MACE-MPA-0 (machine-learned potential) run on Sc2AlGaO6 (space group R3) finished: cell volume (hexagonal axes) = 319.6 Å³, number of formula units Z = 3, volume per atom = 10.65 Å³
HISS run on WMoPt₂ (space group Pmmm) finished: cell volume (4 atoms) = 59.61 Å³